First-principles data

| Formula | Symmetry | Case | Method | Result |
|---|---|---|---|---|
| Pd2Pt8In | C2/m, No. 12 | - | DFT (r2SCAN) | Bader partial charge averaged over Pd sites 0.13 e; Bader partial charge averaged over Pt sites -0.18 e; Bader partial charge averaged over In sites 1.16 e |
| V2TiSiC4 | P3m1, No. 156 | +0.75% uniaxial strain along [0001] | hybrid DFT (HSE06) | atomic volume 11.4 Å3/atom |
| RbNaO | P4/nmm, No. 129 | - | DFT (r2SCAN) | root-mean-square displacement of Rb along one axis at 0 K 0.054 Å; root-mean-square displacement of Na along one axis at 0 K 0.063 Å; root-mean-square displacement of O along one axis at 0 K 0.069 Å |
| MgGaSiN3 | Cc | -1% biaxial strain in the (001) plane | hybrid DFT (HSE06) | calculated bandgap 5.10 eV |
| Sb2Te3(0001) covered by CuAl2(110) | - | - | r2SCAN+rVV10 | d_min (film–substrate) 2.78 Å; interface dipole 0.13 eV |
| Ba4Mn2PtO10 | Cmce, No. 64 | - | hybrid DFT (HSE06) | calculated bandgap 3.25 eV |
| ordered In0.25Al0.75Sb | P3m1, No. 156 | +1% biaxial strain in the (11-20) plane | PBE0 | atomic volume 31.1 Å3/atom |
| Zn3(AsO4)2 | P21/c | N on O's site, site 4e at 0.18 0.63 0.75, in the growth that favours it most | r2SCAN with HSE06 band edges | midgap formation energy 3.73 eV |